DFT results

## LiSi2O3N (Pc)
evGW0 from r2SCAN results
minimum direct band gap (evGW0): 8.11 eV